DFT results

According to GGA-PBEsol, In6P5As in C222 has a K0 of 65 GPa. According to GGA-PBEsol, NaHg2GaS4 in I-42m has a K0 of 49 GPa. At the r2SCAN+U level, Na4Cu3FeO8 in P2/m shows a K0 of 83 GPa. At the r2SCAN+U level, CrVMoO7 in P-1 shows a K0 of 87 GPa. At the PET-OMAD-S (machine-learned potential) level, Ba2PtCu in Amm2 shows a K0 of 34 GPa. At the MACE-MPA-0 (machine-learned potential) level, Fe3Co2PdNi6 in Pmm2 shows a K0 of 195 GPa.